DFT results

compound	space group	case	theory	remark	result	observed
Y3Au2Ga	P4/mmm	-	r²SCAN	-	(ρλ)_max (worst transport axis) 18.3 ×10⁻¹⁶ Ω m²	-
demicheleite-(Br) (BiSBr)	Pnma	on the r2SCAN+rVV10 structure	PBEsol with ACBN0's U's	-	theoretical energy band gap 2.09 eV	optical gap 1.96 eV (optical absorption)
CuCrZrS₄	#3	-	r²SCAN	-	energy separation to the next valence band of the same spin 0.06 eV	-
LiCu₂Si	#225	-	r²SCAN with the coupling to phonons	-	Sommerfeld constant γ from r2SCAN 2.61 mJ/(mol K²)	-
YMgZnIn	#216	-	r²SCAN	metallic, and in good metals electrons carry most of the heat	Pugh ratio (K/G) 1.93; longitudinal speed of sound 4.27 km/s; transverse sound velocity 2.36 km/s; Debye velocity 2.63 km/s; Debye characteristic temperature 279 K; κph,min 0.64 W/m-K	-
Y₂Pt₄AlSn₃	#115	-	r²SCAN	-	N(EF) 0.50 per eV per atom	-
YScAl6	P-6m2	-	r²SCAN	-	plasma frequency 4.58 eV; root mean square (RMS) electron velocity on the Fermi surface 6.28 ×10⁵ m/s; figure of merit ρ0λ 15.7 ×10⁻¹⁶ Ω m²; lowest plasma frequency ωp 4.12 eV; maximum Drude plasma frequency 5.38 eV; ρ0λ along the best axis 11.8 ×10⁻¹⁶ Ω m²	-
La₃CuSiSe₇	#173	-	r²SCAN+rVV10 with HSE06 band edges	-	p-type doping limit above the VBM -0.17 eV; n-type doping limit below the CBM 0.44 eV	-
rubidium germanium bromide	#160	-	r²SCAN+rVV10	-	occupied Br 4p band center relative to the valence band maximum -3.58 eV	-
Dy2Be2GeO7	P-421m	-	r²SCAN	-	density-of-states mass of conduction electrons 0.49 m0; NC (300 K) 8.7e+18 per cm³; splitting between the lowest and second-lowest conduction bands 0.88 eV	-
CaNi2Pd	R-3m	-	r²SCAN + SOC	-	Ni orbital magnetic moment (spin quantization axis along c) 0.041 Bohr magnetons	-
Zr₂CoNi	#2	-	r²SCAN	-	C12 132 GPa; C13 137 GPa; C22 207 GPa; C23 103 GPa; C33 209 GPa	-
Pr₃SbO₇	#63	-	r²SCAN	-	shear elastic modulus 76 GPa; Young's modulus E 192 GPa	-
ordered YPd₂Ga₁.₅Al₀.₅	#115	-	r²SCAN	-	(ρλ)_max (worst transport axis) 30.2 ×10⁻¹⁶ Ω m²	-
YScGe2O7	C2	-	optB88-vdW	doubtful: it includes the strain energy of another functional's geometry	heat of formation -2.72 eV per atom	-
filled skutterudite YbFe₄P₁₂	-	-	r²SCAN	-	incompressibility 159 GPa	bulk modulus 167 GPa (filled skutterudite, high-pressure X-ray diffraction)
La₅Au₃	#12	-	r²SCAN	-	theoretical Eg^SOC 0.00 eV	-
Ru₃PtAl₄	#47	lattice fixed to that of Ru₃NiAl₄	GGA-PBEsol	-	electron-phonon coupling constant λ 0.257; electronic mean free path ℓ at 300 K 12.90 nm	-
D019 WIr₃	-	-	r²SCAN	-	C11 680 GPa; C12 220 GPa; C13 230 GPa; C33 725 GPa; C44 178 GPa	-
MnPd5Zn6	Immm	-	r²SCAN + SOC	-	magnetic hardness parameter 1.46; theoretical maximum energy product 14 kJ/m³; spin part of the magnetisation 0.26 T	-
La5P4Te	Immm	-	r²SCAN+rVV10	-	incompressibility 75 GPa	-
Ca3Ag2Zn4	C2/m	-	r²SCAN	-	average net Bader charge per Ca atom 1.36 e; average net Bader charge per Ag atom -1.01 e; average net Bader charge per Zn atom -0.51 e	-
aluminum silicon barium oxide glass (Al₀.₃₉Si₀.₃₅Ba₀.₂₆O₁.₅₄₅)	-	-	r²SCAN+rVV10	a learned potential made the glass	minimum thermal conductivity at 300 K (Cahill-Pohl model) 0.85 W/m-K; glass-limit thermal conductivity from Cahill's formula for T ≫ ΘD 0.94 W/m-K; longitudinal acoustic velocity 4.88 km/s; shear wave speed 2.68 km/s	-
LiErGe	#189	-	r²SCAN + SOC	The undoped crystal's own electrons and holes change the coefficient by 10 μV/K or more up to 10²⁰ per cm³ at 300 K, up to 10²⁰ at 600 K and up to 10²¹ at 900 K, and the second set's often at heavier doping and lower temperature too. Those values, of which some even have their sign reversed, hang on the overlap, and on giving electrons and holes the same relaxation time. r2SCAN can close a real gap. In the DFT code and without spin-orbit coupling, HSE06 gives these bands no gap	a-axis electrical conductivity per relaxation time σ/τ of the undoped material at 300 K 7.2 ×10¹⁸ per Ω m s; a-axis electrical conductivity per relaxation time σ/τ of the undoped material at 600 K 9.0 ×10¹⁸ per Ω m s; a-axis electrical conductivity per relaxation time σ/τ of the undoped material at 900 K 11 ×10¹⁸ per Ω m s; undoped electrical conductivity over relaxation time along the c axis at 300 K 29 ×10¹⁸ per Ω m s; undoped electrical conductivity over relaxation time along the c axis at 600 K 40 ×10¹⁸ per Ω m s; undoped electrical conductivity over relaxation time along the c axis at 900 K 52 ×10¹⁸ per Ω m s	-